Calculated properties

compound, symmetry, functional, result
SnZnO3, #38, MACE-MPA-0 (machine-learned potential), unit cell volume (10 atoms) 173.3 Å³
CuSbS2, #166, DFT (PBE), volume of the conventional unit cell (hexagonal axes) 231.6 Å³; number of atoms in the cell 12
HfSiSe, P4/nmm, PBE+D3(BJ), unit cell volume (Z = 2) 105.7 Å³; volume per atom 17.62 Å³
In5Y4Sr, #123, DFT (PBEsol), unit cell volume (Z = 1) 266.3 Å³
RhCaGeN, #129, DFT (LDA), volume of the conventional unit cell 126.3 Å³; number of atoms in the cell 8
WMnAcNaO6, #7, DFT (r2SCAN), cell volume (Z = 2) 255.6 Å³
SnHfSe4, Cmmm, DFT (PBE), cell volume (Z = 2) 330.1 Å³
Hg3MgS2Se2, #38, DFT (LDA), unit cell volume 397.2 Å³; number of formula units Z 2
MgAl30O45, R3, DFT (r2SCAN), conventional cell volume (hexagonal axes) 2004 Å³; number of formula units Z 3
InCdAsS, #29, r2SCANh, conventional cell volume 428.2 Å³; number of atoms in the cell 16
AlSnBa2, #160, DFT (PBEsol), unit-cell volume (hexagonal axes) 497.3 Å³; number of atoms in the cell 12
Co3Mn2As, #194, DFT (r2SCAN), volume of the unit cell 154.8 Å³; number of atoms in the cell 12
In2GaP3, Imm2, DFT (PBEsol), unit cell volume 282.0 Å³; number of atoms in the cell 12
Nd2Ni2In, Cmmm, DFT (r2SCAN), volume of the conventional unit cell (10 atoms) 220.3 Å³
Zr5Si3C, P63/mcm, DFT (r2SCAN), unit cell volume 311.6 Å³; number of atoms in the cell 18
HgCd2MgS4, #156, hybrid DFT (HSE06), unit cell volume 199.6 Å³; number of formula units Z 1; volume per atom 24.95 Å³
rock-salt AgCl, Fm-3m, LAK, cell volume V 183.4 Å³; number of formula units Z 4
YGa2ScN4, #111, DFT (PBEsol), cell volume 108.9 Å³; number of formula units Z 1; volume per atom 13.61 Å³
RhF4, P21/c, r2SCAN+rVV10, volume of the conventional unit cell 120.1 Å³; number of atoms in the cell 10
rock-salt LaSe, -, DFT (r2SCAN), unit cell volume 227.5 Å³; number of formula units Z 4; volume per atom 28.44 Å³
Nb2B3, #63, DFT (r2SCAN), conventional cell volume 201.8 Å³; number of atoms in the cell 20; volume per atom 10.09 Å³
TaIr2Al, P4/mmm, DFT (LDA), unit cell volume (Z = 1) 56.68 Å³; volume per atom 14.17 Å³
Mg6SiSn2, #71, PET-MAD-S 1.6 (machine-learned potential), conventional cell volume 433.5 Å³; number of atoms in the cell 18; volume per atom 24.08 Å³
AlGa2As3, #156, GFN1-xTB (tight binding), unit-cell volume (12 atoms) 278.5 Å³